DFT results

Formula; Space group; Method; Unit cell volume [Å³]; Number of atoms in the cell
Pr2AgSi3; Imm2, #44; DFT-r2SCAN; 260.6; 12